Within r2SCAN+rVV10, amorphous Se53S24Ge23 (remark: a learned potential made the glass) is found to have a site-averaged Ge Born charge of 2.43 e, a site-averaged S Born charge of -1.13 e and a site-averaged Se Born charge of -0.53 e.
amorphous HfO2-Y2O3-Al2O3-TiO2 (22.7 mol% Y2O3, 7.8 mol% TiO2 and 7.1 mol% Al2O3, balance HfO2) was studied in r2SCAN+rVV10 (remark: a learned potential made the glass), where its site-averaged Al Born charge equals 2.96 e, its site-averaged Hf Born charge equals 4.90 e, its site-averaged O Born charge equals -2.44 e, its site-averaged Ti Born charge equals 4.38 e and its site-averaged Y Born charge equals 3.86 e.
amorphous In2O3-Ga2O3-ZnO-SnO2 (25.4 mol% ZnO, 16.7 mol% Ga2O3 and 15.9 mol% SnO2, balance In2O3) was studied in r2SCAN+rVV10 (remark: a learned potential made the glass), where its site-averaged Ga Born charge equals 2.96 e, its site-averaged In Born charge equals 3.25 e, its site-averaged O Born charge equals -2.11 e, its site-averaged Sn Born charge equals 3.96 e and its site-averaged Zn Born charge equals 2.16 e.
amorphous (P2O5)0.4(Al2O3)0.2(Na2O)0.35(K2O)0.05 was studied in r2SCAN+rVV10 (remark: a learned potential made the glass), where its site-averaged Al Born charge equals 2.78 e, its site-averaged K Born charge equals 1.20 e, its site-averaged Na Born charge equals 1.09 e, its site-averaged O Born charge equals -1.53 e and its site-averaged P Born charge equals 3.23 e.